Within PBEsol+SOC, HfNi2Si2 (space group I4/mmm) is found to have a λ_ep of 0.29, a relative contribution of the three lowest phonon branches to λ of 31 %, a superconducting critical temperature T_c of 0.00 K, an anisotropic superconducting transition temperature of 0.00 K, an electronic specific heat coefficient γ including electron-phonon enhancement of 7.4 mJ/(K² mol of formula units) and an electronic density of states N(E_F) for both spin directions of 0.49 per eV per atom.

tetragonal Rh2CoSn (space group I4/mmm) was studied in PBEsol, where its minority-spin electron-phonon coupling constant λ equals 0.30 and its electron–phonon transport coupling constant λ_tr for minority-spin carriers equals 0.40.